{"formula": "Sc6Al2C", "sg": "No. 225", "xc": "r2SCAN", "small-sphere absorption in water over the 400–700 nm range [μm²/μm³]": 18, "small-sphere absorption in water over the 700–1350 nm range [μm²/μm³]": 4.6}